Compound; Symmetry; Method; Hole eff. mass (directional harmonic avg.) [m_0]
ordered Zn0.5Hg0.5Se; P-4m2; r2SCAN; 0.110